First-principles data

G0W0 with the Bethe-Salpeter equation (from r2SCAN) run on Ca2Pb3O8 [R-3m] finished: lowest direct exciton energy (G0W0+BSE) = 2.33 eV, theoretical exciton binding energy Eb accounted for in the optical band gap = 0.28 eV